Simulation summary

r²SCAN predicts that In2Hf [Cmmm, #65] has a Hf 5d orbital occupancy per atom of 3.2, a centroid of the occupied Hf 5d PDOS (E_F = 0) of -2.12 eV, an In 5s orbital occupancy per atom of 1.0, a centroid of the occupied In 5s PDOS (E_F = 0) of -6.18 eV, an In 5p orbital occupancy per atom of 2.1 and a centroid of the occupied In 5p PDOS (E_F = 0) of -3.69 eV.
r²SCAN gives InAu6Ba2Si [R-3m, #166] an In 5p orbital occupancy per atom of 2.9, a centroid of the occupied In 5p PDOS (E_F = 0) of -2.98 eV, a Si 3p orbital occupancy per atom of 3.3 and a centroid of the occupied Si 3p PDOS (E_F = 0) of -4.41 eV.
r2SCAN+rVV10 predicts that SnCs2Po3 [C2/m, #12] has a Cs 5p orbital occupancy per atom of 6.0, a DOS-weighted average of E − E_VBM over occupied Cs 5p states of -8.70 eV, a Sn 5s orbital occupancy per atom of 1.4, a DOS-weighted average of E − E_VBM over occupied Sn 5s states of -7.32 eV, a Sn 5p orbital occupancy per atom of 2.3 and a DOS-weighted average of E − E_VBM over occupied Sn 5p states of -3.50 eV.
r²SCAN gives Nb4GeB2As [P-6m2, #187] a B 2p orbital occupancy per atom of 2.4, a centroid of the occupied B 2p PDOS (E_F = 0) of -2.96 eV, an As 4s orbital occupancy per atom of 1.5, a centroid of the occupied As 4s PDOS (E_F = 0) of -11.71 eV, an As 4p orbital occupancy per atom of 3.5 and a centroid of the occupied As 4p PDOS (E_F = 0) of -3.75 eV.